DFT results

- Sr3Al2O6 [R3, #146]: DFT-r2SCAN average volume per atom 15.4 Å^3/atom